DFT results

formula	theory	remark	result
Pt3Si on AlGaN2(000-1)	r2SCAN with HSE06 band edges	this method failed its lab check	electron barrier 1.95 eV; hole barrier 2.23 eV
antimony (0001)/4H-structured silicon carbide (11−20) interface	r2SCAN+rVV10 with HSE06 band edges	-	electron barrier 1.53 eV
VNi2Ga/germanium (001) contact	r2SCAN with HSE06 band edges	this method failed its lab check	electron barrier 0.53 eV; hole barrier 0.13 eV
α-Li2O (111) covered by MgCu2-type YNi2 (111)	r2SCAN+rVV10 with HSE06 band edges	this method failed a lab check: a barrier's change between two metals on one substrate	electron barrier 2.05 eV; hole barrier 4.62 eV
K2NiF4-type Ba2ZrS4 (001) covered by face-centered cubic palladium (100)	r2SCAN+rVV10 with HSE06 band edges	this method failed a lab check: a barrier's change between two metals on one substrate	electron barrier -0.266 eV; hole barrier 1.63 eV
hexagonal SrCuAs (10-12) covered by L12 ThRh3 (110)	r2SCAN+rVV10 with HSE06 band edges	this method failed a lab check: a barrier's change between two metals on one substrate	electron barrier 0.543 eV; hole barrier -0.0189 eV
K2NiF4-type Ba2ZrS4 (001) covered by cubic niobium-tin (100)	r2SCAN+rVV10 with HSE06 band edges	this method failed a lab check: a barrier's change between two metals on one substrate	electron barrier -1.24 eV; hole barrier 2.60 eV
LaGa2/silicon (110) contact	r2SCAN with HSE06 band edges	this method failed its lab check	electron barrier 0.44 eV; hole barrier 0.68 eV
Pm-3m FeCo(110) on Pm-3m BaZrO3(100)	r2SCAN+rVV10 with HSE06 band edges	this method failed a lab check: a barrier's change between two metals on one substrate	electron barrier 1.44 eV; hole barrier 3.24 eV